Computed values

Formula; Space group; Theory; Result
Mo2W5Nb5; C2/m, no. 12; r2SCAN meta-GGA; "4d orbital population per Nb atom (occupied states) 4.2; centre of gravity of the occupied Nb 4d states with respect to the Fermi energy -2.17 eV; 5d orbital population per W atom (occupied states) 4.9; centre of gravity of the occupied W 5d states with respect to the Fermi energy -2.35 eV; 4d orbital population per Mo atom (occupied states) 5.2; centre of gravity of the occupied Mo 4d states with respect to the Fermi energy -2.30 eV"
coffinite (USiO4); -; r2SCAN+U; "2p orbital population per O atom (occupied states) 4.9; barycentre of the filled part of the O 2p band referenced to the valence band edge E_v -4.31 eV"
FrCdAuS2; Cmme; r2SCAN+rVV10; "4d orbital population per Cd atom (occupied states) 10; barycentre of the filled part of the Cd 4d band referenced to the valence band edge E_v -8.00 eV; 5d orbital population per Au atom (occupied states) 9.6; barycentre of the filled part of the Au 5d band referenced to the valence band edge E_v -3.01 eV; 3p orbital population per S atom (occupied states) 5.1; barycentre of the filled part of the S 3p band referenced to the valence band edge E_v -2.33 eV"
Al9Co2La; I41/amd, no. 141; r2SCAN meta-GGA; "3p orbital population per Al atom (occupied states) 2.2; centre of gravity of the occupied Al 3p states with respect to the Fermi energy -4.17 eV"
HfCuCsSe2S; Cmcm, no. 63; r2SCAN+rVV10; "5p orbital population per Cs atom (occupied states) 6.0; barycentre of the filled part of the Cs 5p band referenced to the valence band edge E_v -8.92 eV; 3d orbital population per Cu atom (occupied states) 9.7; barycentre of the filled part of the Cu 3d band referenced to the valence band edge E_v -2.41 eV; 5d orbital population per Hf atom (occupied states) 2.7; 4p orbital population per Se atom (occupied states) 4.8"
C12H12N2O8S; P-1, no. 2; r2SCAN+rVV10; "2p orbital population per C atom (occupied states) 2.6; barycentre of the filled part of the C 2p band referenced to the valence band edge E_v -5.21 eV; 1s orbital population per H atom (occupied states) 0.6; barycentre of the filled part of the H 1s band referenced to the valence band edge E_v -6.50 eV; 2p orbital population per O atom (occupied states) 4.8; barycentre of the filled part of the O 2p band referenced to the valence band edge E_v -3.01 eV"
RbGaBP2O8(OH); P21/c; r2SCAN meta-GGA; "2p orbital population per O atom (occupied states) 5.0; barycentre of the filled part of the O 2p band referenced to the valence band edge E_v -2.94 eV"
AuPd4La2Ge3; P-4m2, no. 115; r2SCAN meta-GGA; "5d orbital population per La atom (occupied states) 2.0; centre of gravity of the occupied La 5d states with respect to the Fermi energy -2.58 eV; 4f orbital population per La atom (occupied states) 0.2; centre of gravity of the occupied La 4f states with respect to the Fermi energy -2.01 eV; 4d orbital population per Pd atom (occupied states) 9.3; centre of gravity of the occupied Pd 4d states with respect to the Fermi energy -3.43 eV"